GaMgF5 [C2221, orthorhombic], H interstitial defect, in the growth that favours it most / r2SCAN with HSE06 band edges / defect formation energy ΔHD,q (q = +1, EF = EV) -3.64 eV / defect formation energy ΔHD,q (q = 0, EF = EV) 3.57 eV / defect formation energy ΔHD,q (q = -1, EF = EV) 9.38 eV
Cu2La2O5 [C2/m, monoclinic] / r2SCAN+U / shortest Cu–O distance 1.88 Å / shortest La–O distance 2.39 Å